Simulation summary

We ran r²SCAN on Mg3TeO6 (#146) and found that its electron Fröhlich coupling constant α is 1.79, its Eb of the large electron polaron is 147.6 meV, its average LO phonon energy is 80 meV, its electronic dielectric constant used for the polaron calculation is 3.23 and its static relative permittivity εs entering the polaron model is 9.0. When Ge(NH2)2 (Cmc21) is calculated with r2SCAN+rVV10, the electron Fröhlich coupling constant α is 0.67, the Eb of the large electron polaron is 40.5 meV, the phonon-renormalised electron mass (Fröhlich polaron) is 0.312 m₀, the static relative permittivity εs entering the polaron model is 7.4 and the average LO phonon energy is 55 meV.